Computed values

We ran r2SCAN on SiO2 (space group No. 230) and found that its unit cell volume is 2478 Å³, its number of formula units Z is 48 and its volume per atom is 17.21 Å³.
When Sc2GdRb3O6 (space group No. 193) is calculated with r2SCAN, the unit cell volume is 374.4 Å³, the number of atoms in the cell is 24 and the volume per atom is 15.60 Å³.
When ZrY3O (space group No. 221) is calculated with r²SCAN+rVV10, the unit cell volume (5 atoms) is 115.2 Å³.
When NbCs2Br4I2 (space group No. 139) is calculated with PBEsol, the unit cell volume (Z = 2) is 648.8 Å³.